tetragonal YZrAl (#129) by r2SCAN+SOC -> cell volume (Z = 2) 149.9 Å³, volume per atom 24.98 Å³
monoclinic GeAs2O5 (#4) by DFT-r2SCAN -> conventional cell volume 269.1 Å³, number of formula units Z 2
monoclinic Al2Se3S2 (#8) by DFT-r2SCAN -> unit cell volume (14 atoms) 333.2 Å³
rhombohedral Rh2Pd3 (#166) by DFT-PBEsol -> cell volume V (hexagonal axes) 211.8 Å³, number of atoms in the cell 15
monoclinic K3Mn2Si2O8 (#5) by DFT-PBE -> unit cell volume (Z = 2) 491.7 Å³
monoclinic Tl3PS6 (#5) by DFT-r2SCAN -> unit cell volume 553.8 Å³, number of atoms in the cell 20, volume per atom 27.69 Å³
tetragonal LuTaO4 (lutetium orthotantalate) (#115) by DFT-PBE -> conventional cell volume 68.91 Å³, number of atoms in the cell 6
KYIn2I3Cl3 (P1) by r2SCAN+rVV10 -> cell volume V 368.7 Å³, number of formula units Z 1
zinc-blende cadmium(II) sulfide (#216) by PET-MAD-S 1.6 (machine-learned potential) -> volume of the conventional unit cell 203.0 Å³, number of atoms in the cell 8
trigonal MnAg9O2 (#164) by DFT-r2SCAN -> conventional cell volume 186.8 Å³, number of formula units Z 1
c-trizirconium tetranitride by DFT-HSE06 -> conventional cell volume 305.7 Å³, number of formula units Z 4
orthorhombic GaAl2B2As5 (#44) by DFT (LDA) -> volume of the conventional unit cell (Z = 2) 367.4 Å³
tetragonal CsKV2N4 (#119) by WC -> cell volume V (16 atoms) 281.7 Å³
monoclinic TlAsSe2 (#14) by rVV10 -> unit cell volume (Z = 16) 1848 Å³
Heusler ZrPd2In by DFT (LDA) -> unit-cell volume (Z = 4) 271.0 Å³
orthorhombic V3Sn (#63) by DFT-r2SCAN -> unit cell volume (16 atoms) 250.6 Å³
orthorhombic Zr3GeN (#63) by DFT-PBEsol -> cell volume (20 atoms) 329.2 Å³
EuGdMg2 (P4/mmm) by DFT-r2SCAN -> cell volume V 121.1 Å³, number of formula units Z 1, volume per atom 30.27 Å³
monoclinic ScInSe3 (#11) by PET-OMAD-S (machine-learned potential) -> cell volume (10 atoms) 266.9 Å³
rhombohedral In3Al2AsSb4 (#160) by r2SCAN+rVV10 -> cell volume (hexagonal axes, 30 atoms) 931.3 Å³
Te2SbAsCl2 (Cm) by PET-MAD-S 1.6+D3(BJ) (machine-learned potential) -> unit cell volume (Z = 4) 708.2 Å³
monoclinic HfPtS2Se2 (#10) by optB88-vdW -> unit cell volume (6 atoms) 136.7 Å³, volume per atom 22.78 Å³
monoclinic PdAg4Au3 (#12) by DFT-r2SCAN -> cell volume (16 atoms) 272.6 Å³
LuBiO4 (P2/c) by DFT-PBEsol -> cell volume (Z = 2) 150.7 Å³